First-principles data

HfPtSn2S8 (space group C2/m, monoclinic) | mBEEF | calculated band gap: 1.08 eV
Pb5HgS6 (space group C2/m, monoclinic), ε_biax = +1.6% in the (001) plane | HSE06 hybrid DFT | calculated band gap: 1.07 eV
MnRhTiS4 (space group Cm, monoclinic) | HSE06 hybrid DFT | calculated band gap: 0.00 eV
ordered GeSe0.5Te0.5 (space group R3m, rhombohedral), ε_biax = +3% in the (0001) plane | PBEsol0 | calculated band gap: 1.36 eV
Rb2GaF5 (space group P4/mmm, tetragonal) | HSE06 hybrid DFT | calculated band gap: 7.84 eV
C10H10O2S2 (space group C2/c, monoclinic) | HSE06 hybrid DFT | calculated band gap: 4.55 eV
RbVOF3 (space group Pbam) | HSE06 hybrid DFT | calculated band gap: 4.40 eV
YAu5 (space group P-62m, hexagonal) | r2SCAN meta-GGA | calculated band gap: 0.00 eV
Co5PtS8 (space group F-43m) | HSE06 hybrid DFT | calculated band gap: 0.00 eV
Ti2InGa (space group P4/mmm), on the lattice of Ti2InAl | r2SCAN meta-GGA | calculated band gap: 0.00 eV
ordered CaRh2Sb1.5As0.5 (space group P-4m2, tetragonal) | r2SCAN meta-GGA | calculated band gap: 0.00 eV
Na2KAt3 (space group P-3m1, trigonal) | DD-r2SCANH | calculated band gap: 4.82 eV
B2 LaMg | DFT (PBEsol) | calculated band gap: 0.00 eV; vs measured: band gap = 0 eV (a metal, no gap)
C8H4F4N2O4 (space group C2/c, monoclinic) | r2SCAN+rVV10 | calculated band gap: 2.78 eV
LuScTe2BrCl (space group Pmm2, orthorhombic), ε_biax = +1.5% in the (001) plane | HSE06+D3 | calculated band gap: 1.48 eV
sulvanite copper niobium sulfide | r2SCAN+rVV10 | calculated band gap: 1.81 eV
Ca2LuCo7P3 (space group I-4m2, tetragonal) | PBEsol+DMFT | calculated band gap: 0.00 eV
NaDyCl4 (space group P-1, triclinic) | HSE06 hybrid DFT (remark: 4f levels left out) | calculated band gap: 5.89 eV
Dy6WO12 (space group P21/c, monoclinic) | HSE06 hybrid DFT (remark: 4f levels left out) | calculated band gap: 4.32 eV
Cd2SnO4 (space group Pbam) | HSE06 hybrid DFT | calculated band gap: 2.05 eV
LaPuNBr3 (space group C2/m, monoclinic) | r2SCAN+rVV10 | calculated band gap: 0.67 eV
CoPt4Ni2Cu (space group P4mm, tetragonal) | PBEsol+DMFT | calculated band gap: 0.00 eV
Li3UV2S6 (space group C2/m) | r2SCAN meta-GGA | calculated band gap: 0.55 eV
UFeH6 (space group C2/m, monoclinic) | HSE06 hybrid DFT | calculated band gap: 2.39 eV